* In5Sb3Te3 in Pmm2: PET-OMat-S (machine-learned potential) unit cell volume 419.2 Å³, number of atoms in the cell 11, volume per atom 38.11 Å³
* RbY2SbSe2 in P-3m1: r2SCAN unit cell volume (6 atoms) 184.1 Å³
* GaOBr in Pca2_1: HSE06+D3 unit cell volume (Z = 4) 251.9 Å³
* Nb4CN in P-3m1: PBEsol unit-cell volume 81.78 Å³, number of formula units Z 1, volume per atom 13.63 Å³
* RbCuTeSe3 in P2_1/m: r2SCAN+rVV10 cell volume 335.9 Å³, number of formula units Z 2, volume per atom 27.99 Å³
* LiBGeO4 in I-4: SevenNet-0+D3(BJ) (machine-learned potential) cell volume V 140.8 Å³, number of formula units Z 2, volume per atom 10.06 Å³
* NiAlSn in F-43m: r2SCAN unit cell volume (Z = 4) 204.7 Å³, volume per atom 17.06 Å³
* CaBrCl in P2/m: PBEsol (remark: doubtful: the cell's symmetry or starting geometry may have kept it from a lower structure) unit cell volume (6 atoms) 180.9 Å³